Calculations on Ge43S21Te36 glass with r²SCAN with HSE06's shift (remark: a learned potential made the glass; this method failed a lab check: Tauc gap, between like materials) yield a calculated optical gap E_opt from Tauc extrapolation of 0.695 eV. With r²SCAN with HSE06's shift, we obtain for Al2O3-La2O3-ZnO glass (31.9 mol% La2O3 and 23 mol% ZnO, balance Al2O3) (remark: a learned potential made the glass) a calculated optical gap E_opt from Tauc extrapolation of 5.345 eV and a refractive index (633 nm) of 1.855. Calculations on Al2O3/La2O3-doped HfO2 glass (14.7 mol% Al2O3 and 2.9 mol% La2O3) with r²SCAN with HSE06's shift (remark: a learned potential made the glass) yield a calculated optical gap E_opt from Tauc extrapolation of 5.564 eV and a refractive index (633 nm) of 2.006. Calculations on SiO2-ZnO-TiO2 glass (24 mol% ZnO and 12 mol% TiO2, balance SiO2) with r²SCAN with HSE06's shift (remark: a learned potential made the glass) yield a calculated optical gap E_opt from Tauc extrapolation of 4.786 eV and a refractive index (633 nm) of 1.633. Calculations on Bi2O3-HfO2-Ta2O5 glass (38.7 mol% HfO2 and 14.5 mol% Ta2O5, balance Bi2O3) with r²SCAN with HSE06's shift (remark: a learned potential made the glass) yield a calculated optical gap E_opt from Tauc extrapolation of 3.647 eV and a refractive index (633 nm) of 2.256. Calculations on Si0.95Mg0.05OxNy glass (N/(N+O) = 0.17) with r²SCAN with HSE06's shift (remark: a learned potential made the glass) yield a calculated optical gap E_opt from Tauc extrapolation of 5.80 eV and a refractive index (633 nm) of 1.600.